Formula	Symmetry	Case	Theory	Remark	Result
RuCoPtAl	F-43m	-	PET-OMat-S (machine-learned potential)	-	atomic volume 13.8 Å3/atom
Zr3PdZn2	P4/mmm, tetragonal	-	r2SCAN	-	zirconium 4d density of states at the Fermi energy per eV per zirconium atom 0.93; palladium 4d density of states at the Fermi energy per eV per palladium atom 0.35; zinc 3d density of states at the Fermi energy per eV per zinc atom 0.010
Ac5Bi2O10Cl	C2/m, monoclinic	-	r2SCAN + SOC	-	r2SCAN band gap with spin-orbit coupling 3.05 eV
Cd6PdO8	Fm-3m, cubic	-	r2SCAN	-	formation energy per atom -1.13 eV per atom
amorphous Ge50Se50	-	-	r2SCAN+rVV10	a learned potential made the glass; its conductivities tend to be high	Cahill-Pohl minimum thermal conductivity at room temperature 0.37 W m⁻¹ K⁻¹; high-temperature minimum thermal conductivity (Cahill model) 0.38 W m⁻¹ K⁻¹; speed of sound (longitudinal) 2.85 km/s; shear wave speed 1.58 km/s
CsKSn2O3	R-3m	(10-17) surface	r2SCAN	-	surface energy γ 0.34 J/m2
romarchite (SnO)	-	Na(Sn)–Y(Sn) center	r2SCAN	-	pairing energy (Na(Sn)^-1 + Y(Sn)^+1 → (Na(Sn)-Y(Sn))^0, energy released on pairing) 0.23 eV
amorphous Hf82Si13Y5 oxide	-	-	r2SCAN+rVV10	a learned potential made the glass	ρ 8.31 g cm⁻³
La2Ge9	Pmmn	-	r2SCAN	-	atomic volume 22.4 Å3/atom
Ba3HfTi2O9	P-3m1	-	r2SCAN	-	rigidity modulus 114 GPa; Young modulus 281 GPa; Poisson's ratio ν 0.23; mass density 6.90 g cm⁻³; bulk modulus 177 GPa; universal elastic anisotropy (AU) 0.02
cubic Co(111) on tetragonal HgCdTe2(100) [zincblende (110)]	-	-	r2SCAN+rVV10 with HSE06 band edges	this method failed a lab check: a barrier's change between two metals on one substrate	electron Schottky barrier -0.46 eV; hole Schottky barrier 0.89 eV
NbWSi	Pnma, orthorhombic	-	r2SCAN	-	formation energy per atom -0.44 eV per atom
Bi3As	R3m, rhombohedral	-	r2SCAN+rVV10	-	shortest Bi–As bond length 2.85 Å; smallest bismuth–bismuth separation d_min 3.03 Å
Cu6ZrWS8	F-43m, cubic	-	r2SCAN	-	ε(0) 6.6
MgPdAgGa	F-43m, cubic	(111)-oriented surface, Ag-terminated, with Ga beneath and, on the other side, Mg-terminated, with Pd beneath	r2SCAN	-	mean surface excess energy per unit area 1.09 J/m2; directionally averaged mean tensile surface stress f 2.4 N/m
Mg4Sb2O9	P-3c1	O vacancy, site 6f at 0.29 0 0.25	DD-RSH-CAM	-	(+2/+1) double donor level above the valence band 4.21 eV; (+2/+1) double donor level below the conduction band 2.45 eV; (+1/0) donor level above the valence band 4.46 eV; (+1/0) donor level below the conduction band 2.19 eV; (0/−1) acceptor level above the valence band 6.17 eV
LiPuCl6	P-31m, trigonal	-	r2SCAN+rVV10	-	valence-band separation Ev1 − Ev2 within the VBM spin channel 0.00 eV
Ba2ZnS3	Pnma, orthorhombic	temperature: 600 K	r2SCAN+rVV10	-	phonon thermal conductivity in the a direction inside one 100 nm grain 0.76 W m⁻¹ K⁻¹; b-axis lattice thermal conductivity of a single 100 nm grain 1.2 W m⁻¹ K⁻¹; lattice thermal conductivity along the c axis within a single 100 nm grain 0.75 W m⁻¹ K⁻¹
Co2GeS4	Fd-3m, cubic	temperature: 600 K	r2SCAN	-	frequency at 50% cumulative lattice thermal conductivity 71 1/cm; frequency at 90% cumulative lattice thermal conductivity 191 1/cm
MgTiV(PO4)3	Cc, monoclinic	-	HSE06	-	magnitude of the largest V magnetic moment within atomic spheres 1.50 μ_B
CaNbF6	C2	-	r2SCAN	-	a-axis hole effective mass 13 m₀; hole effective mass along the b axis 37 m₀
RbPTeSe3	C2/m, monoclinic	-	r2SCAN+rVV10	-	principal EFG component Vzz at the Te site -89.0 ×10²¹ V/m²; Te quadrupolar asymmetry parameter ηQ 0.66
In2Al2PAs3	P-4m2	-	PET-MAD-S 1.6+D3(BJ) (machine-learned potential)	-	lowest ω_opt(Γ) (< 0 if imaginary) 59.98 1/cm
GeSe2	P-3m1, trigonal	-	r2SCAN+D4	-	magnetic moment 0.00 Bohr magnetons per atom